First-principles data

formula	symmetry	system	theory	remark	result	experiment
spinel Y2MgTe4	-	-	Boltzmann equation in r²SCAN	-	share of the lattice thermal conductivity that is tunnelling between modes at 300 K by the Boltzmann equation in r2SCAN 3.18 %; ratio of the best direction's lattice thermal conductivity to the worst's at 300 K by the Boltzmann equation in r2SCAN 1.00; lattice thermal conductivity in its worst direction at 300 K by the Boltzmann equation in r2SCAN 3.85 W/(m K); mean width of the phonons, as a share of their frequency, at 300 K by the Boltzmann equation in r2SCAN 1.13 %; mean lattice thermal conductivity in r2SCAN at 300 K 3.85 W/(m K)	-
HfTi5Si4	P4/m	-	RPA@r²SCAN	-	formation energy -0.70 eV per atom	-
AmIBr	No. 62	-	r²SCAN+rVV10 shifted to the HSE06 gap	-	computed onset above band gap 0.18 eV; onset of direct absorption at 10 per μm 3.09 eV; direct absorption at 589 nm 0.064 per μm; efficiency of an ideal solar cell 0.5 μm thick by direct absorption 15.7 %	-
TiNbSn	No. 194	-	r2SCAN	-	plasma frequency 3.84 eV; rms Fermi velocity 3.51 ×10⁵ m/s; resistivity times mean free path 12.6 ×10⁻¹⁶ Ω m²; lowest plasma frequency 3.19 eV; highest plasma frequency 4.88 eV; resistivity times mean free path along best axis 8.59 ×10⁻¹⁶ Ω m²	-
SrTiSb	No. 139	(110) plane strained biaxially by +1%	PBEsol	-	lowest optical phonon at the zone centre (negative if imaginary) 79.41 cm⁻¹	-
Rb2Mg2AsSb	No. 99	-	PBEsol	-	lowest optical phonon at the zone centre (negative if imaginary) 64.18 cm⁻¹	-
Pd(111) on top of MgTiO3(10−14)	-	-	r²SCAN+rVV10	this method failed a lab check: a work of adhesion's change between two substrates	work of separation 1.09 J/m²; work of adhesion (at most twice the metal's surface energy) 1.09 J/m²; contact angle 115 degrees	-
BaCu2F8	I-4	-	HSE06	-	computed least direct gap 4.05 eV; computed band gap with spin-orbit coupling 4.01 eV	-
FeAgO4	No. 82	-	PBEsol+SOC	-	density of states within about 0.2 eV of the Fermi level 0.555 states/eV per atom; largest spin moment on one atom 0.698 μB; largest orbital moment on one atom, in size 0.014 μB	-
InAl2As3	Cc	-	r²SCAN+rVV10 shifted to the HSE06 gap	-	computed onset above band gap 0.06 eV; onset of direct absorption at 10 per μm 2.98 eV; direct absorption at 589 nm 1.0 per μm; efficiency of an ideal solar cell 0.5 μm thick by direct absorption 19.5 %	-
RuSbO4	P21/c	at 600 K	r2SCAN	-	lattice thermal conductivity (a) 17 W/(m K); lattice thermal conductivity (b) 15 W/(m K); lattice thermal conductivity (c) 18 W/(m K)	-
Fe3CoNi12	No. 123	-	SevenNet-0 (machine-learned potential)	-	lowest optical phonon at the zone centre (negative if imaginary) 67.67 cm⁻¹	-
BaPtSnSi2	No. 107	-	r2SCAN	-	bulk modulus 85 GPa	-
Hf2Cr3Al	No. 166	-	r2SCAN	-	field gradient Vzz (Hf) -5.53 ×10²¹ V/m²; field gradient's asymmetry (Hf) 0.70; quadrupole coupling size (Hf) 450 MHz; highest NQR line (Hf) 91.5 MHz; field gradient Vzz (Cr) -1.91 ×10²¹ V/m²; field gradient's asymmetry (Cr) 0.59	-
Mg2Rh12B7	No. 174	-	r2SCAN	-	width of hyperbolic range 0.00 eV; mean interband ε2 from 800 to 2500 nm 51	-
IrAl2	No. 225	-	HSE12s	-	density of states within about 0.2 eV of the Fermi level 0.370 states/eV per atom; mean Fermi velocity 9.784 10⁵ m/s	-
Nb2V3Si	No. 194	-	r2SCAN	-	electrons per atom (filled shells, Nb 4d) 4.3; band centre from the Fermi level (filled shells, Nb 4d) -1.77 eV; electrons per atom (filled shells, V 3d) 4.0; band centre from the Fermi level (filled shells, V 3d) -1.46 eV; electrons per atom (filled shells, Si 3p) 3.0; band centre from the Fermi level (filled shells, Si 3p) -3.54 eV	-
BaCoV2O8	No. 147	-	r²SCAN+U	-	Curie Weiss temperature 2.7 K	-
film of Pb3O4(110) on Pd3P2S8(0001)	-	-	r²SCAN+rVV10	-	work of separation 0.15 J/m²; shortest distance across 2.84 Å; interface dipole -0.18 eV	-
Si(SO4)2	No. 12	-	r²SCAN+rVV10	-	gap slope with pressure -8.1 meV/GPa; computed gap slope with log volume 0.14 eV; computed least direct gap slope with log volume -0.06 eV; hydrostatic bulk modulus 17.1 GPa	-
GaP	-	Si migration by the vacancy mechanism, zinc-blende, on Ga's site, paired with a vacancy of Ga, charge -2	RPA+ on r²SCAN's orbitals	this method missed its lab check	migration barrier (in all three dimensions) 2.57 eV	-
Mo3RuCN	No. 44	[100] axis strained uniaxially by +1%	PBEsol	-	energy relative to the unstrained cell 1.798 meV/atom; uniaxial stress, positive in tension 5.008 GPa	-
thorium nitride bromide (ThNBr)	No. 129	N-site S (S_N)	r²SCAN+rVV10 with HSE06 band edges	-	transition level above valence band (+1/0) 3.60 eV; transition level below conduction band (+1/0) 0.02 eV	-
CsTmCdTe3	No. 63	using the r2SCAN-rVV10 relaxed structure	G0W0 from r²SCAN	4f levels left out	computed least direct gap 2.93 eV	band gap = 2.01 eV (orthorhombic)
Pt2RhCu5	No. 139	-	r²SCAN+SOC	-	density of states within about 0.2 eV of the Fermi level 0.799 states/eV per atom	-
Rh5Ir	C2/m	-	r2SCAN	-	states at the Fermi level 1.16 per eV per atom	-
Nb8Ir	No. 69	-	r2SCAN	-	unscreened plasma energy of free electrons 5.66 eV; lowest plasmon 11.66 eV; plasmonic quality −ε1/ε2 at 633 nm 0.25; sunlight absorbed by an opaque piece 31 %; daylight through a 10 nm film 14 %; width of hyperbolic range 0.00 eV	-
Y4NiSe3	No. 65	-	r2SCAN	-	computed band gap 0.00 eV	-
Zn4Si2O7(OH)2·H2O	No. 44	(110) slab	r²SCAN+rVV10	from the mean of two faces 0.5 eV apart	surface semilocal electron affinity 3.65 eV; surface semilocal ionisation energy 7.42 eV	-
Rb2TlCdF6	No. 87	-	r2SCAN	-	formation energy -2.49 eV per atom	-
film of Cu2CdGeS4(010) on Cu2CdSiSe4(010)	-	-	r²SCAN+rVV10	-	work of separation 0.70 J/m²; shortest distance across 2.27 Å; interface dipole 0.04 eV	-
Mg4N2S	Cmcm	-	r2SCAN	-	distance to the next valence band 0.00 eV	-